Computed values

crystal  space group  method  unit-cell volume [Å³]  number of formula units Z
Ca₄Pt₇Ge₆  Im3̄m  r2SCAN meta-GGA  610.0  2